First-principles data

Task: estimate the r2SCAN result for tetragonal LaFeNiAs2 (I-4m2).
Answer: rigidity modulus 40.0 GPa, elastic modulus (E) 105 GPa, Poisson's ratio ν 0.31, volumetric mass density 7.36 g/cm³, bulk modulus of elasticity 90.6 GPa and universal anisotropic index 0.83

Task: estimate the r²SCAN+rVV10 result for a-C–H (81 at.% C and 19 at.% H, density 2.206 g/cm³) (remark: a learned potential made the glass).
Answer: P 7.3 GPa

Task: estimate the vdW-DF3-opt2 result for trigonal Ta2SnS4Se2 (P3m1).
Answer: near-Fermi-level density of states (DOS, window half-width ≈ 0.2 eV) 0.778 states/eV per atom

Q: What does r²SCAN+rVV10 with HSE06 band edges give for a Sn substitutional on Sb (Sn_Sb) in hexagonal Ge3Sb2O9 (P63/m) (in the growth that favours it most)?
A: The defect formation energy at the valence band maximum (q = +1) is 0.87 eV, the defect formation energy at the valence band maximum (q = 0) is 1.90 eV and the defect formation energy at the valence band maximum (q = -1) is 3.72 eV.

Task: estimate the HSE06 result for monoclinic VSe2I2 (C2/m).
Answer: calculated band gap 1.71 eV

Task: estimate the r2SCAN result for Ba2Au3Zn5 (Ibam).
Answer: density of states at the Fermi level 0.49 per eV per atom

Task: estimate the HSE12s result for Ta2V3Nb (R-3m).
Answer: near-Fermi-level density of states (DOS, window half-width ≈ 0.2 eV) 0.808 states/eV per atom

Q: What does r²SCAN+U give for triclinic Ba3BiCr4(PO4)8 (P1) (remark: the magnetic order is undecided)?
A: The maximum atomic magnetic moment μ_max is 2.29 Bohr magnetons, the magnetisation μ_0M is 0.17 T and the min(E_non-FM) − E_FM is 0.0 meV per magnetic atom.